DFT results

Calculations on Ni$_2$TaSn (P6$_3$/mmc) with r2SCAN yield an ε$_2$ at 0.5 eV excluding the intraband (Drude) term of 18, an ε$_2$ at 0.75 eV excluding the intraband (Drude) term of 13, an ε$_2$ at 1 eV excluding the intraband (Drude) term of 28, an ε$_2$ at 1.25 eV excluding the intraband (Drude) term of 23, an ε$_2$ at 1.5 eV excluding the intraband (Drude) term of 22 and an ε$_2$ at 2 eV excluding the intraband (Drude) term of 18.

With r2SCAN, we obtain for the (31-2) facet of NiPd$_3$Si$_4$ (C2/m) (non-spin-polarized) (remark: perhaps lowered by a distortion) a γ$_{surf}$ of 1.24 J/m^2.

Calculations on a lanthanum–boron defect pair (La$_\text{Hf}$–B$_\text{Si}$) in HfSiO$_4$ (I4$_1$/amd) with HSE06 yield a (0/−1) level relative to the valence band maximum of 1.62 eV, a (0/−1) level's depth below the conduction band minimum of 5.62 eV, a (−1/−2) level relative to the valence band maximum of 1.84 eV and a (−1/−2) level's depth below the conduction band minimum of 5.40 eV.

Calculations on YMgBi$_2$ (P4/nmm) with r²SCAN+rVV10 yield a 11 component of the elastic stiffness tensor in Voigt notation of 89.9 GPa, a 12 component of the elastic stiffness tensor in Voigt notation of 43.1 GPa, a 13 component of the elastic stiffness tensor in Voigt notation of 31.5 GPa, a 33 component of the elastic stiffness tensor in Voigt notation of 87.5 GPa, a 44 component of the elastic stiffness tensor in Voigt notation of 22.4 GPa and a 66 component of the elastic stiffness tensor in Voigt notation of 39.9 GPa.

Calculations on interstitial Te in GeSb2Te4 (R3m) (in the growth that favours it most) with r²SCAN+rVV10 with HSE06 band edges (remark: further charges may be stable) yield an E$_{form}$ (E$_F$ at midgap) of 1.28 eV.

With r2SCAN, we obtain for UAu2Si2 (P4/nmm) an abs(m$_{spin}$) on U (SOC) of 2.50 μ_B.

Calculations on a carbon-on-oxygen substitution (C$_\text{O}$) in V$_2$O$_5$ (Cc) (4a (0.39, 0.24, 0.61)) with r²SCAN with HSE06 band edges (remark: further charges may be stable) yield a no-phonon line energy for hole trapping by the defect in charge state +3 of 2.19 eV, a Franck–Condon shift for hole capture at charge +3 of 0.91 eV, a mean phonon energy of the q → q + 1 hole-capture transition with q = +3 of 102 meV, a Huang–Rhys factor S (lower bound, hole capture, q = +3) of 8.9, a classical energy barrier for hole capture by multiphonon emission at charge +3 of 0.45 eV and a luminescence band maximum for radiative capture of a hole by the defect with charge +3 of 1.28 eV.

Calculations on C$_{18}$H$_{18}$FNO (P-1) with HSE06 yield a calculated electronic band gap of 4.11 eV.

With r2SCAN, we obtain for an isolated Sn impurity in BaTiCuAs$_2$ (I-4m2) (remark: it replaces Ba) an enthalpy of solution at saturation of 0.79 eV and a volume change of the host lattice of 2.9 Å³ per solute atom.

Calculations on Mg$_2$Ni$_3$O$_8$ (C2/m) with r²SCAN+U shifted to the HSE06 gap yield a refractive index extrapolated to infinite wavelength of 2.63, an ε$_∞$ of 6.92, a refractive index at 589 nm of 2.92, a Δn(λ → ∞) of 0.189, a birefringence (λ = 589 nm) of 0.261 and a direct optical absorption onset E$_{onset}$ at 1 μm⁻¹ of 2.78 eV.

With r²SCAN+rVV10, we obtain for KHg$_2$InSe$_4$ (I222) a magnitude of the In quadrupole coupling constant of 9.18 MHz, a max. NQR freq. (In) of 1.46 MHz, a main component V$_{zz}$ of the EFG tensor at Se of -32.0 ×10²¹ V/m² and an EFG asymmetry parameter η at the Se site of 0.69.

With r²SCAN+rVV10 with HSE06 band edges, we obtain for orthorhombic PbBr$_2$(001) deposited on cubic InP(111)B a band offset VBM(film) − VBM(substrate) of -2.39 eV.